Cd2AsCl in R3m, no. 160 was studied in r2SCAN+D3(BJ), where its unit cell volume (hexagonal axes, Z = 3) equals 345.3 Å³.